Simulation summary

[GW (G0W0@r²SCAN)] Ba3 O9 Te2 [P6_3/mmc, #194]: calculated least direct gap = 5.28 eV, quasiparticle weight at valence top = 0.77, quasiparticle weight at conduction bottom = 0.83, calculated band gap with spin-orbit coupling = 5.29 eV, calculated least direct gap with spin-orbit coupling = 5.29 eV
[r2SCAN] Sc2MoIr5B2 [P4/mbm]: colour CIELAB (L*) = 78, colour CIELAB (a*) = -1, colour CIELAB (b*) = 1, colour CIELAB (C*) = 1
[r²SCAN+rVV10] Mn1 P1 Se4 [C2/m, #12], at 600 kelvin (remark: metallic, and in good metals electrons carry most of the heat; the lattice part leaves out scattering by electrons, so may be too high): lattice thermal conductivity = 4.5 W/(m K), isotopically pure lattice thermal conductivity = 4.5 W/(m K), lattice thermal conductivity in 100 nm grains = 3.5 W/(m K), lattice thermal diffusivity = 2.4 mm²/s, isochoric heat capacity = 1.91 MJ/(m³ K), heat capacity weighted anharmonic linewidth percent of frequency = 3.9
[r2SCAN] Pd1 Pt2 Sc2 Zr1 [C2/c, #15] (remark: without LO-TO splitting): highest zone-center phonon frequency = 233 cm-1
[r²SCAN+SOC] Mg4 Rh5 Sc1 (1 1 0) [P4/mmm, #123], slab thickness = 4.4 Å: density of states within about 0.2 eV of the Fermi level = 1.055 states/eV per atom
[PBEsol] N1 Si2 Y4 [I4/mmm, #139]: lowest optical phonon at the zone centre (negative if imaginary) = 97.26 cm⁻¹
[r²SCAN+rVV10] Ca6 N1 P1 [C2/m, #12]: field gradient Vzz (P) = -1.72 ×10²¹ V/m², field gradient's asymmetry (P) = 0.43, field gradient Vzz (N) = -0.20 ×10²¹ V/m², field gradient's asymmetry (N) = 0.41, quadrupole coupling size (N) = 0.100 MHz, highest NQR line (N) = 0.085 MHz
[PET-OMat-S (machine-learned potential)] Hf6 Ni1 Pt1 [Pm-3, #200] (remark: without LO-TO splitting): highest zone-center phonon frequency = 206 cm-1